Calculated properties

With LAK, we obtain for magnesium metasilicate ilmenite a volume of the conventional unit cell (hexagonal axes, 30 atoms) of 263.4 Å³.
With rev-vdW-DF2, we obtain for hexagonal titanium diboride a volume of the conventional unit cell (Z = 1) of 25.50 Å³.
With PBE, we obtain for ZrSi3CGe3 (R3m) a volume of the conventional unit cell (hexagonal axes) of 457.0 Å³ and a number of atoms in the cell of 24.
Calculations on LaRuSbO (P4/nmm) with r2SCAN yield a volume of the conventional unit cell (Z = 2) of 161.7 Å³.
With r2SCAN, we obtain for vanadium manganese iron silicide (VMnFe4Si2) (P4/mmm) a volume of the conventional unit cell of 89.36 Å³ and a number of atoms in the cell of 8.
With SevenNet-0+D3(BJ) (machine-learned potential), we obtain for weberite-type Gd3NbO7 (C222_1) a volume of the conventional unit cell of 610.7 Å³, a number of atoms in the cell of 44 and a volume per atom of 13.88 Å³.
With PBEsol, we obtain for HgZnSn2P4 (I-4) a volume of the conventional unit cell of 377.7 Å³, a number of formula units Z of 2 and a volume per atom of 23.61 Å³.
With PET-OMat-S (machine-learned potential), we obtain for Ti5MoAl10 intermetallic (P4mm) a volume of the conventional unit cell of 253.4 Å³, a number of atoms in the cell of 16 and a volume per atom of 15.84 Å³.
Calculations on MoHS (R3m) with r2SCAN yield a volume of the conventional unit cell (hexagonal axes) of 132.4 Å³ and a number of formula units Z of 3.
Calculations on Fe2P2O7 (iron(II) diphosphate) (C2/m) with PBEsol yield a volume of the conventional unit cell (22 atoms) of 239.6 Å³ and a volume per atom of 10.89 Å³.
Calculations on MoAl2 intermetallic (Fm-3m) with EAM (force field) yield a volume of the conventional unit cell (Z = 4) of 254.4 Å³ and a volume per atom of 21.20 Å³.
With HSE06+D3(BJ), we obtain for In2TeSe (P1) (remark: doubtful: it relaxed to a cell whose proportions differ from the given one's by over 8%) a volume of the conventional unit cell of 109.8 Å³ and a number of formula units Z of 1.
With PBE, we obtain for CaPbO3 (calcium metaplumbate) (Pm-3m) a volume of the conventional unit cell (Z = 1) of 76.69 Å³ and a volume per atom of 15.34 Å³.
With MACE-MPA-0 (a learned potential that was trained on PBE), at its own relaxed structure and not DFT's, we obtain for alpha-SrSiO3 (C2/c) a volume of the conventional unit cell (60 atoms) of 928.2 Å³.
Calculations on LiO2 (P21/c) with HSE06 yield a volume of the conventional unit cell (Z = 4) of 119.4 Å³.
With PET-OMat-S (machine-learned potential), we obtain for hafnium cobalt silicide (HfCoSi) (F-43m) a volume of the conventional unit cell of 193.3 Å³ and a number of formula units Z of 4.
With r2SCAN, we obtain for titanium iron silicide (Ti2FeSi2) (C2/m) a volume of the conventional unit cell of 279.2 Å³ and a number of atoms in the cell of 20.
With r2SCAN, we obtain for radium yttrium rhenium oxide (Ra2YReO6) (Fm-3m) a volume of the conventional unit cell of 607.6 Å³, a number of atoms in the cell of 40 and a volume per atom of 15.19 Å³.
Calculations on chromium manganese aluminum boride (CrMn3Al2B4) (Pmm2) with r2SCAN yield a volume of the conventional unit cell of 94.60 Å³ and a number of atoms in the cell of 10.
Calculations on TiFe4Cu (F-43m) with r2SCAN yield a volume of the conventional unit cell of 306.7 Å³, a number of atoms in the cell of 24 and a volume per atom of 12.78 Å³.
Calculations on rhombohedral barium bismuth oxide (R-3) with PET-MAD-S 1.6 (machine-learned potential) yield a volume of the conventional unit cell (hexagonal axes, 30 atoms) of 495.9 Å³.
With r2SCAN+D3(BJ)-ATM, we obtain for BrF5 (Cmc21) a volume of the conventional unit cell of 357.6 Å³, a number of atoms in the cell of 24 and a volume per atom of 14.90 Å³.
With GAM, we obtain for scandium hafnium nitride (ScHfN2) (P4/mmm) a volume of the conventional unit cell of 46.51 Å³ and a number of atoms in the cell of 4.
With r2SCAN, we obtain for protactinium boride (PaB2) (P6/mmm) a volume of the conventional unit cell (Z = 1) of 35.91 Å³.
With r2SCAN, we obtain for SrDyAlO4 (I4mm) a volume of the conventional unit cell (Z = 2) of 164.9 Å³.
Calculations on zirconium carbide (Zr3C2) (R-3c) with r2SCAN yield a volume of the conventional unit cell (hexagonal axes) of 464.7 Å³, a number of formula units Z of 6 and a volume per atom of 15.49 Å³.
With HSE12s+SOC, we obtain for palladium silver nitride (PdAg3N) (Pm-3m) a volume of the conventional unit cell (Z = 1) of 76.96 Å³.
With r2SCAN+rVV10, we obtain for PbPt2Te3 (P-3m1) a volume of the conventional unit cell (Z = 2) of 309.0 Å³ and a volume per atom of 25.75 Å³.
With HSE06+D3, we obtain for thallium indium selenide (Tl4In2Se5) (P2_1/c) a volume of the conventional unit cell (44 atoms) of 1217 Å³.
With EAM (force field), we obtain for Mg5Pd (P4/mmm) (remark: doubtful: it relaxed to a cell whose proportions differ from the given one's by over 8%) a volume of the conventional unit cell (6 atoms) of 127.1 Å³.
With PET-OMat-S (machine-learned potential), we obtain for manganese zinc fluoride (MnZnF4) (P2_12_12) a volume of the conventional unit cell (12 atoms) of 153.1 Å³.
Calculations on MnCo2Al (Fm-3m) with TM yield a volume of the conventional unit cell (Z = 4) of 178.8 Å³ and a volume per atom of 11.17 Å³.